With PBEsol, we obtain for Li3Zn (space group Fm-3m) a cell volume of 254.2 Å³, a number of formula units Z of 4 and a volume per atom of 15.89 Å³. With r²SCAN, we obtain for monoclinic Ge4Sn2STe5 (space group Cm, no. 8) (remark: doubtful) a unit cell volume of 683.6 Å³ and a number of atoms in the cell of 24. Calculations on cubic MnHf3CN3 (space group Pm-3m, no. 221) with r²SCAN yield a unit-cell volume of 92.64 Å³ and a number of atoms in the cell of 8. With PET-OMat-S (machine-learned potential), we obtain for orthorhombic SrTiO3 (space group Amm2, no. 38) a conventional cell volume of 123.6 Å³ and a number of atoms in the cell of 10. With PBEsol, we obtain for monoclinic Na2ZnPbSeS3 (space group Cm, no. 8) a unit cell volume (Z = 2) of 418.1 Å³ and a volume per atom of 26.13 Å³. With r²SCAN, we obtain for triclinic K2B4O5(OH)4·H2O (space group P-1, no. 2) a unit cell volume (Z = 2) of 446.6 Å³. Calculations on ZrRhPdAl (space group I-4m2) with PET-OMat-S (machine-learned potential) yield a unit cell volume of 130.3 Å³, a number of atoms in the cell of 8 and a volume per atom of 16.29 Å³. With r²SCAN, we obtain for orthorhombic Mo2Si3C5 (space group Imm2, no. 44) a unit cell volume (20 atoms) of 229.5 Å³. With HSE06, we obtain for YTh2GeSi4 (space group Fdd2) a unit-cell volume (Z = 8) of 1383 Å³. Calculations on rhombohedral Ni3Cu3Sn2 (space group R3m, no. 160) with r²SCAN yield a volume of the conventional unit cell (hexagonal axes) of 318.3 Å³ and a number of atoms in the cell of 24. Calculations on ScZn3GaSe6 (space group R3m) with r2SCAN+D3(BJ) yield a cell volume V (hexagonal axes, 33 atoms) of 765.8 Å³ and a volume per atom of 23.21 Å³. With PET-OMat-S (machine-learned potential), we obtain for monoclinic Cs2HgCl4 (space group P2_1, no. 4) a unit cell volume of 572.8 Å³ and a number of formula units Z of 2. Calculations on triclinic Ag4CdHgSn2S4Se4 (space group P1, no. 1) with HSE06 yield a conventional cell volume of 423.5 Å³ and a number of formula units Z of 1. With PBE+D3, we obtain for orthorhombic Ba2YGaTe5 (space group Cmc2_1, no. 36) a cell volume V of 1239 Å³, a number of formula units Z of 4 and a volume per atom of 34.43 Å³. Calculations on cubic Mo3Rh (space group Pm-3n, no. 223) with PBEsol yield a unit cell volume (Z = 2) of 119.8 Å³. Calculations on cubic Rb3CoH6 (space group Fm-3m, no. 225) with r2SCAN+rVV10 yield a cell volume of 598.5 Å³ and a number of formula units Z of 4.